| Crystal | Space group | Functional | Cell volume (Z = 4) [Å³] | Volume per atom [Å³] |
|---|---|---|---|---|
| orthorhombic BaRhBi | Pnma | r2SCAN meta-GGA | 324.8 | 27.07 |